DFT results

Within SevenNet-l3i5 (machine-learned potential), ZrSeS (P-4m2) is found to have a volume of the unit cell (24 atoms) of 610.0 Å³.
Within r2SCAN meta-GGA, CuNaBr2 (R-3m) is found to have a volume of the unit cell (hexagonal axes) of 267.5 Å³, a number of atoms in the cell of 12 and a volume per atom of 22.29 Å³.